Computed values

Bi5Se8 in F-43m was studied in r2SCAN+rVV10, where its average volume of bismuth atoms by Bader partitioning equals 25.1 Å3 and its average volume of selenium atoms by Bader partitioning equals 37.6 Å3.

C30H28N2O14Zn3 in P-1 was studied in r2SCAN+rVV10, where its average volume of nitrogen atoms by Bader partitioning equals 11.3 Å3, its average volume of hydrogen atoms by Bader partitioning equals 5.6 Å3, its average volume of zinc atoms by Bader partitioning equals 9.0 Å3, its average volume of carbon atoms by Bader partitioning equals 9.6 Å3 and its average volume of oxygen atoms by Bader partitioning equals 15.0 Å3.

Within r2SCAN, IrNi2Mg in Cmmm, no. 65 is found to have an average volume of magnesium atoms by Bader partitioning of 5.0 Å3, an average volume of nickel atoms by Bader partitioning of 13.6 Å3 and an average volume of iridium atoms by Bader partitioning of 18.4 Å3.

RhCoAsO6 in P-31c, no. 163 was studied in r2SCAN+U, where its average volume of cobalt atoms by Bader partitioning equals 9.0 Å3, its average volume of rhodium atoms by Bader partitioning equals 10.4 Å3, its average volume of arsenic atoms by Bader partitioning equals 5.9 Å3 and its average volume of oxygen atoms by Bader partitioning equals 11.1 Å3.

SnGa5In5 in P-6m2, no. 187 was studied in r2SCAN, where its average volume of indium atoms by Bader partitioning equals 25.5 Å3, its average volume of gallium atoms by Bader partitioning equals 19.6 Å3 and its average volume of tin atoms by Bader partitioning equals 30.4 Å3.

Cd3RuY10 in P63/mmc, no. 194 was studied in r2SCAN, where its average volume of ruthenium atoms by Bader partitioning equals 38.2 Å3 and its average volume of cadmium atoms by Bader partitioning equals 38.6 Å3.

Within r2SCAN, Ag3LiCs2F12 in R-3, no. 148 is found to have an average volume of cesium atoms by Bader partitioning of 35.8 Å3, an average volume of lithium atoms by Bader partitioning of 3.0 Å3, an average volume of silver atoms by Bader partitioning of 14.0 Å3 and an average volume of fluorine atoms by Bader partitioning of 15.1 Å3.

PrCaKCl6 in P-31c, no. 163 was studied in r2SCAN+rVV10, where its average volume of potassium atoms by Bader partitioning equals 21.9 Å3, its average volume of calcium atoms by Bader partitioning equals 13.1 Å3, its average volume of praseodymium atoms by Bader partitioning equals 19.5 Å3 and its average volume of chlorine atoms by Bader partitioning equals 37.2 Å3.

Y5ScN6 in C2/m was studied in r2SCAN, where its average volume of yttrium atoms by Bader partitioning equals 12.8 Å3, its average volume of scandium atoms by Bader partitioning equals 9.6 Å3 and its average volume of nitrogen atoms by Bader partitioning equals 16.0 Å3.

AlIn2LaS6 in C2/c, no. 15 was studied in r2SCAN+rVV10, where its average volume of lanthanum atoms by Bader partitioning equals 21.2 Å3, its average volume of indium atoms by Bader partitioning equals 18.8 Å3, its average volume of aluminum atoms by Bader partitioning equals 5.4 Å3 and its average volume of sulfur atoms by Bader partitioning equals 30.9 Å3.

Au3Mg2Ca3 in P63/mcm, no. 193 was studied in r2SCAN, where its average volume of calcium atoms by Bader partitioning equals 15.6 Å3, its average volume of magnesium atoms by Bader partitioning equals 8.0 Å3 and its average volume of gold atoms by Bader partitioning equals 42.8 Å3.

Within r2SCAN+rVV10, C10H9BrO2 in P-1, no. 2 is found to have an average volume of carbon atoms by Bader partitioning of 10.0 Å3, an average volume of hydrogen atoms by Bader partitioning of 5.6 Å3, an average volume of oxygen atoms by Bader partitioning of 16.6 Å3 and an average volume of bromine atoms by Bader partitioning of 34.2 Å3.

Within r2SCAN+U, TiCrAlO6 in P42nm, no. 102 is found to have an average volume of aluminum atoms by Bader partitioning of 3.2 Å3, an average volume of chromium atoms by Bader partitioning of 6.3 Å3, an average volume of titanium atoms by Bader partitioning of 6.7 Å3 and an average volume of oxygen atoms by Bader partitioning of 11.6 Å3.

Within r2SCAN+rVV10, Rb2Sc2US6 in C2/m is found to have an average volume of rubidium atoms by Bader partitioning of 27.9 Å3, an average volume of scandium atoms by Bader partitioning of 10.3 Å3, an average volume of uranium atoms by Bader partitioning of 19.4 Å3 and an average volume of sulfur atoms by Bader partitioning of 31.9 Å3.

Within r2SCAN, Ga4PtRh3Y2 in P-4m2, no. 115 is found to have an average volume of yttrium atoms by Bader partitioning of 15.6 Å3, an average volume of rhodium atoms by Bader partitioning of 21.9 Å3, an average volume of platinum atoms by Bader partitioning of 22.6 Å3 and an average volume of gallium atoms by Bader partitioning of 14.6 Å3.

PdAuTe4 in C2/m was studied in r2SCAN+rVV10, where its average volume of palladium atoms by Bader partitioning equals 18.4 Å3, its average volume of gold atoms by Bader partitioning equals 22.6 Å3 and its average volume of tellurium atoms by Bader partitioning equals 27.8 Å3.

coesite (SiO2) in C2/c, no. 15 was studied in r2SCAN, where its average volume of silicon atoms by Bader partitioning equals 2.7 Å3 and its average volume of oxygen atoms by Bader partitioning equals 15.8 Å3.

Within r2SCAN, AuPd5Se8 in F-43m, no. 216 is found to have an average volume of palladium atoms by Bader partitioning of 17.3 Å3, an average volume of gold atoms by Bader partitioning of 26.4 Å3 and an average volume of selenium atoms by Bader partitioning of 23.4 Å3.

KTl2PbCl5 in Cmc21 was studied in r2SCAN+rVV10, where its average volume of potassium atoms by Bader partitioning equals 21.0 Å3, its average volume of thallium atoms by Bader partitioning equals 32.3 Å3, its average volume of lead atoms by Bader partitioning equals 24.3 Å3 and its average volume of chlorine atoms by Bader partitioning equals 33.5 Å3.

Within r2SCAN, Al2Fe9Y in P4/mbm, no. 127 is found to have an average volume of yttrium atoms by Bader partitioning of 14.8 Å3, an average volume of iron atoms by Bader partitioning of 14.3 Å3 and an average volume of aluminum atoms by Bader partitioning of 11.7 Å3.

Within r2SCAN, Au10LaSr in Pmmm, no. 47 is found to have an average volume of strontium atoms by Bader partitioning of 19.0 Å3, an average volume of lanthanum atoms by Bader partitioning of 22.4 Å3 and an average volume of gold atoms by Bader partitioning of 21.3 Å3.

Within r2SCAN+rVV10, Bi4SnSr2 in I4/mmm, no. 139 is found to have an average volume of strontium atoms by Bader partitioning of 20.8 Å3, an average volume of tin atoms by Bader partitioning of 32.0 Å3 and an average volume of bismuth atoms by Bader partitioning of 40.9 Å3.

Within r2SCAN+rVV10, SrSe2 in Pnma is found to have an average volume of strontium atoms by Bader partitioning of 18.4 Å3 and an average volume of selenium atoms by Bader partitioning of 29.8 Å3.

NpC in R-3m was studied in r2SCAN, where its average volume of neptunium atoms by Bader partitioning equals 18.1 Å3 and its average volume of carbon atoms by Bader partitioning equals 14.0 Å3.

Within r2SCAN+rVV10, K2C6O4Br2·2H2O in P21/c, no. 14 is found to have an average volume of potassium atoms by Bader partitioning of 19.7 Å3, an average volume of hydrogen atoms by Bader partitioning of 1.8 Å3, an average volume of carbon atoms by Bader partitioning of 7.9 Å3, an average volume of oxygen atoms by Bader partitioning of 17.0 Å3 and an average volume of bromine atoms by Bader partitioning of 30.9 Å3.

Ba2CaTaO6 in C2/m was studied in r2SCAN, where its average volume of barium atoms by Bader partitioning equals 23.4 Å3, its average volume of calcium atoms by Bader partitioning equals 10.9 Å3, its average volume of tantalum atoms by Bader partitioning equals 8.8 Å3 and its average volume of oxygen atoms by Bader partitioning equals 14.5 Å3.

Within r2SCAN, Ag2RhBa2 in C2/m, no. 12 is found to have an average volume of barium atoms by Bader partitioning of 29.9 Å3, an average volume of rhodium atoms by Bader partitioning of 26.2 Å3 and an average volume of silver atoms by Bader partitioning of 30.1 Å3.

Heusler Pd2MnSb in Fm-3m was studied in r2SCAN, where its average volume of palladium atoms by Bader partitioning equals 17.8 Å3, its average volume of manganese atoms by Bader partitioning equals 11.7 Å3 and its average volume of antimony atoms by Bader partitioning equals 19.4 Å3.

Within r2SCAN+rVV10, La7GaCl12 in R-3 is found to have an average volume of lanthanum atoms by Bader partitioning of 23.8 Å3, an average volume of gallium atoms by Bader partitioning of 33.5 Å3 and an average volume of chlorine atoms by Bader partitioning of 33.2 Å3.

Pb2Ba6NF in Fm-3m, no. 225 was studied in r2SCAN+rVV10, where its average volume of barium atoms by Bader partitioning equals 30.2 Å3, its average volume of lead atoms by Bader partitioning equals 60.8 Å3, its average volume of nitrogen atoms by Bader partitioning equals 17.9 Å3 and its average volume of fluorine atoms by Bader partitioning equals 14.9 Å3.

Al2Ag9Ba3 in Immm, no. 71 was studied in r2SCAN, where its average volume of barium atoms by Bader partitioning equals 29.0 Å3, its average volume of silver atoms by Bader partitioning equals 25.3 Å3 and its average volume of aluminum atoms by Bader partitioning equals 17.5 Å3.

Within r2SCAN, In3RhSc8 in P63mc, no. 186 is found to have an average volume of scandium atoms by Bader partitioning of 13.8 Å3, an average volume of rhodium atoms by Bader partitioning of 38.3 Å3 and an average volume of indium atoms by Bader partitioning of 40.1 Å3.